{"compound": "MnNi2 intermetallic", "space_group": "I41/amd", "method": "r2SCAN", "density [g/cm³]": 8.29, "energy above competing phases [meV/atom]": 40, "cohesive energy [eV/atom]": 4.37, "states at Fermi level [per eV per atom]": 0.51}